r2SCAN+rVV10 predicts that tungsten sulfide selenide (P-3m1) has a direction-averaged coefficient of linear thermal expansion (CLTE) at 300 K of 7.2 ppm/°C, a mean coefficient of linear thermal expansion from 300 to 1000 K of 7.7 ppm/°C, a fully quasi-harmonic thermal expansion coefficient at 300 K of 7.6 ppm/°C, a Gruneisen constant at 300 K of 0.45, a thermal pressure coefficient at 300 K of 0.85 MPa/K and a relative volume increase due to zero-point motion of 0.31 % of volume.
r²SCAN gives Ba2 F1 N1 (R3m) a density of states effective mass for electrons of 1.6 m₀, a 300 K effective density of conduction-band states NC of 5.2e+19 per cm³, an energy distance from the lowest conduction band to the next of 2.11 eV, an effective hole mass of 8.7 m₀, a DOS effective mass m*_DOS (holes) of 15 m₀ and a valence band effective density of states Nv at 300 K of 1.5e+21 per cm³.
r2SCAN+rVV10 predicts that Ta2CrTe6 (C2/m) has a near-Fermi-level density of states (DOS, window half-width ≈ 0.2 eV) of 0.522 states/eV per atom, a spin polarization near the Fermi level of 17.82 % and a maximum spin magnetic moment on a single atom of 3.186 μ_B.
r²SCAN predicts that Al6 Cu1 La2 Si4 (R-3m) has an elastic tensor component C11 of 161 GPa, an elastic tensor component C12 of 43.1 GPa, an elastic tensor component C13 of 49.3 GPa, an elastic tensor component C33 of 156 GPa, an elastic tensor component C44 of 52.6 GPa and an elastic tensor component C14 of 14.2 GPa.
r²SCAN gives KBi2CuS4 (Cmc21) an elastic tensor component C11 of 98.1 GPa, an elastic tensor component C12 of 24.6 GPa, an elastic tensor component C13 of 12.7 GPa, an elastic tensor component C22 of 48.4 GPa, an elastic tensor component C23 of 14.7 GPa and an elastic tensor component C33 of 40.3 GPa.
r²SCAN gives Be1 H3 O5 P1 (Pna2₁) a Vzz at the Be nucleus of 0.073 ×10²¹ V/m², a η of the EFG at Be of 0.23, a size of the Be NMR quadrupolar coupling CQ of 0.093 MHz, a Be NQR frequency ν_NQR (highest line) of 0.047 MHz, a Vzz at the P nucleus of -1.36 ×10²¹ V/m² and a η of the EFG at P of 0.84.
r2SCAN shifted to the HSE06 gap predicts that Li2WO3(TeO3) (P21/c) has an index of refraction along b at a wavelength of 589 nm of 2.00, a RI at 589 nm (49° from the c axis) of 2.08 and a real part of the refractive index at 589 nm with the electric field 15° off the a axis of 2.17.
r2SCAN+rVV10 predicts that CsRbLiI3 (Cmcm) has a mean Bader charge on cesium atoms of 0.82 e, a mean Bader charge on rubidium atoms of 0.83 e, a mean Bader charge on lithium atoms of 0.89 e and a mean Bader charge on iodine atoms of -0.85 e.
PBEsol predicts that Ag1 Cs1 K2 O2 (I4/mmm) has a formation energy of -0.98 eV atom⁻¹.
r²SCAN gives In4 Rh2 Y5 (Pbam) an elastic tensor component C44 of 42.4 GPa, an elastic tensor component C55 of 50.6 GPa and an elastic tensor component C66 of 37.9 GPa.
HSE06 + spin-orbit coupling gives SrCaZnBi2 (Cmc21) an intrinsic Seebeck coefficient along the a axis at 300 K of -55 μV K⁻¹, an intrinsic Seebeck coefficient along the a axis at 600 K of -77 μV K⁻¹, an intrinsic Seebeck coefficient along the a axis at 900 K of -87 μV K⁻¹, an intrinsic b-axis thermopower at 300 K of 27 μV K⁻¹, an intrinsic b-axis thermopower at 600 K of 52 μV K⁻¹ and an intrinsic b-axis thermopower at 900 K of 70 μV K⁻¹.
r²SCAN predicts that trilithium nitride (P6/mmm) (remark: doubtful: two programs disagree under PBEsol) has a lowest optical phonon frequency at Γ (imaginary shown as negative) of -32.56 cm⁻¹.